Computed values

[B3LYP] Ca3CrZr4(AsO4)8 (space group I-42m): cell volume = 1194 Å³, number of atoms in the cell = 96